Computed values

Task: estimate the DFT (r2SCAN) result for Sn3Se3S (P21/m).
Answer: energy of formation -0.42 eV per atom

Task: estimate the DFT (r2SCAN) result for Sc₅Co₂Au (I4/mcm, #140).
Answer: bulk modulus 84 GPa